triclinic Al24Pd9La4 (No. 2) was studied in r2SCAN, where its worst-axis ρ_0λ equals 69.9 ×10⁻¹⁶ Ω m².
triclinic Nb5O9 (No. 2) was studied in r2SCAN, where its worst-axis ρ_0λ equals 126 ×10⁻¹⁶ Ω m² and its spin polarization of the current equals 66 %.
hexagonal RuCa3N3 (No. 176) was studied in r2SCAN, where its worst-axis ρ_0λ equals 358 ×10⁻¹⁶ Ω m².
tetragonal Ti2GeH (No. 140) was studied in r2SCAN, where its worst-axis ρ_0λ equals 41.3 ×10⁻¹⁶ Ω m².